DFT results

- CrF4Ga (space group C2/c, monoclinic): r2SCAN+U C11 72.8 GPa, C12 15.6 GPa, C13 22.9 GPa, C22 70.6 GPa, C23 31.2 GPa, C33 73.1 GPa
- CdSb2 (space group Pna21, orthorhombic): optB86b-vdW m_e* 0.11 m_e
- Y2SeS2 (space group Immm): r2SCAN+rVV10 C44 10.6 GPa, C55 42.4 GPa, C66 28.8 GPa
- RhSbSe (space group P213, cubic): r²SCAN mean atoms-in-molecules (AIM) charge on Rh -0.19 e, mean atoms-in-molecules (AIM) charge on Sb 0.66 e, mean atoms-in-molecules (AIM) charge on Se -0.47 e
- MgRaSb2Sr (space group Cmc21, orthorhombic): r2SCAN+rVV10 electric field gradient (EFG) V_zz at magnesium nuclei -0.74 ×10²¹ V/m², η_Q(Mg) 0.93, unsigned quadrupole coupling constant (QCC) of Mg 3.57 MHz, highest ν_NQR(Mg) 0.954 MHz
- Al2Ga4Sr (space group Immm, orthorhombic): r²SCAN shortest Ga–Al bond length 2.49 Å, shortest Ga–Ga distance 2.53 Å, shortest Sr–Ga bond length 3.28 Å
- Ag2Al3FeGa3 (space group P-62m, hexagonal), with the lattice vectors of FeZn2Al3Ga3: GGA-PBEsol theoretical bandgap energy 0.00 eV
- Li2S12W5 (space group P2, monoclinic): HSE theoretical direct band gap 2.02 eV, theoretical SOC-corrected band gap 1.74 eV
- amorphous Ge47Ga19Se34: r2SCAN+rVV10 (remark: a learned potential made the glass) site-averaged Ga Born charge 2.44 e, site-averaged Ge Born charge 0.65 e, site-averaged Se Born charge -2.16 e
- SiSn (space group I-4m2): LDA near-Fermi-level density of states (DOS, window half-width ≈ 0.4 eV) 0.086 states/eV per atom
- CsC2O2 (space group C2/m), N substituting for C, 1 in 16: LDA total spin moment m_s of the cell 1 Bohr magnetons, maximum local spin moment 0.215 Bohr magnetons
- CuMgTiO4 (space group Imma): r2SCAN+U (remark: without LO-TO splitting) ω_max(Γ) 698 1/cm